Calculations on NaAlGe in P4/nmm with DFT (r2SCAN) yield a volume of the unit cell (Z = 2) of 125.9 Å³.

With DFT (PBEsol), we obtain for B2 iron monoaluminide a volume of the unit cell (2 atoms) of 23.03 Å³.

With r2SCAN+U, we obtain for Ba$_{2}$CoFe$_{2}$O$_{7}$ in No. 113 a volume of the unit cell of 391.0 Å³ and a number of formula units Z of 2.

Calculations on Mg$_{3}$AsSb in No. 25 with SevenNet-0 (machine-learned potential) yield a volume of the unit cell of 134.1 Å³, a number of atoms in the cell of 5 and a volume per atom of 26.82 Å³.

Calculations on BaAgIn$_{2}$Ge in No. 107 with DFT (r2SCAN) yield a volume of the unit cell (10 atoms) of 262.9 Å³ and a volume per atom of 26.29 Å³.

With DFT (r2SCAN), we obtain for K$_{4}$MnN$_{3}$ in No. 2 a volume of the unit cell of 416.5 Å³ and a number of formula units Z of 2.

Calculations on Sn2Zn3Te2O3 in P1 with r2SCAN+D3(BJ)-ATM yield a volume of the unit cell of 205.7 Å³ and a number of formula units Z of 1.

With DFT (r2SCAN), we obtain for ordered Cd$_{0.8}$Mg$_{0.2}$O in No. 87 a volume of the unit cell of 249.6 Å³ and a number of atoms in the cell of 20.

With r2SCAN+D3(BJ), we obtain for Li$_{3}$TaSe$_{2}$Te$_{2}$ in No. 35 a volume of the unit cell (Z = 2) of 505.6 Å³.

With hybrid DFT (HSE06), we obtain for ZnIrF$_{6}$ in No. 163 a volume of the unit cell of 205.3 Å³ and a number of atoms in the cell of 16.

Calculations on Pb$_{7}$O$_{4}$(BO$_{3}$)Br$_{3}$ in No. 15 with RPBE (remark: it relaxed far from the starting structure) yield a volume of the unit cell of 3718 Å³, a number of formula units Z of 8 and a volume per atom of 25.82 Å³.

Calculations on Ni$_{2}$Pd$_{2}$Cu in No. 63 with EAM (force field) yield a volume of the unit cell (Z = 4) of 257.9 Å³.

Calculations on TlAgPu$_{2}$Cl$_{8}$ in No. 10 with r2SCAN+rVV10 yield a volume of the unit cell of 355.6 Å³ and a number of atoms in the cell of 12.

Calculations on Cu2RhTiO6 in Pnnm with DFT (r2SCAN) yield a volume of the unit cell (40 atoms) of 421.6 Å³ and a volume per atom of 10.54 Å³.

Calculations on Ba$_{2}$N$_{2}$Cl in No. 15 with hybrid DFT (HSE06) yield a volume of the unit cell of 474.3 Å³ and a number of atoms in the cell of 20.

With r2SCAN+U, we obtain for NiV$_{2}$O$_{5}$ in No. 2 a volume of the unit cell (Z = 4) of 355.8 Å³ and a volume per atom of 11.12 Å³.

Calculations on Ag$_{5}$Al$_{4}$ in No. 71 with PET-OMAD-S (machine-learned potential) yield a volume of the unit cell of 290.1 Å³ and a number of formula units Z of 2.

Calculations on ordered Zr$_{0.5}$Ti$_{0.5}$Ni$_{3}$ in No. 65 with DFT (PBEsol) yield a volume of the unit cell (16 atoms) of 192.3 Å³ and a volume per atom of 12.02 Å³.

With r2SCAN+rVV10, we obtain for Y$_{3}$ZrSb$_{4}$ in No. 13 a volume of the unit cell (Z = 2) of 449.3 Å³.

With DFT (r2SCAN), we obtain for RbCu2TaSe4 in Ama2 a volume of the unit cell (32 atoms) of 865.0 Å³ and a volume per atom of 27.03 Å³.

Calculations on LuCuTe2 in P3m1 with DFT (r2SCAN) yield a volume of the unit cell of 109.7 Å³ and a number of formula units Z of 1.

Calculations on La$_{2}$MgCo$_{2}$ in No. 65 with DFT (r2SCAN) yield a volume of the unit cell (10 atoms) of 247.0 Å³.

Calculations on CdMnSSe in No. 160 with DFT (PBEsol) (remark: not the ground state) yield a volume of the unit cell (hexagonal axes, 12 atoms) of 233.3 Å³ and a volume per atom of 19.44 Å³.

Calculations on Rb$_{2}$HgNpCl$_{6}$ in No. 146 with r2SCAN+U yield a volume of the unit cell (hexagonal axes) of 1223 Å³ and a number of formula units Z of 3.

Calculations on CsPd$_{4}$Bi$_{12}$ in No. 204 with r2SCAN+rVV10 yield a volume of the unit cell (34 atoms) of 977.8 Å³ and a volume per atom of 28.76 Å³.

With DFT (r2SCAN), we obtain for Sc5AgS8 in F-43m a volume of the unit cell (Z = 4) of 1238 Å³ and a volume per atom of 22.11 Å³.

Calculations on LuWO4 in P2/c with r2SCAN+D3(BJ) yield a volume of the unit cell (12 atoms) of 140.1 Å³ and a volume per atom of 11.67 Å³.

Calculations on Ir$_{3}$NiGe$_{2}$Si$_{2}$ in No. 6 with PET-OMat-S (machine-learned potential) yield a volume of the unit cell (8 atoms) of 118.5 Å³ and a volume per atom of 14.82 Å³.

With B3LYP, we obtain for CdCl2-type CoCl2 in R-3m (remark: it relaxed far from the starting structure) a volume of the unit cell (hexagonal axes) of 283.9 Å³ and a number of atoms in the cell of 9.

Calculations on Hf$_{2}$Nb$_{4}$B$_{5}$ in No. 5 with PET-OMat-S (machine-learned potential) yield a volume of the unit cell of 306.0 Å³, a number of atoms in the cell of 22 and a volume per atom of 13.91 Å³.

Calculations on alpha-NaVO3 in C2/c with vdW-DF-cx yield a volume of the unit cell (40 atoms) of 566.4 Å³.

With PET-OMAD-S (machine-learned potential), we obtain for HfNbO4 in No. 119 a volume of the unit cell (Z = 2) of 160.6 Å³.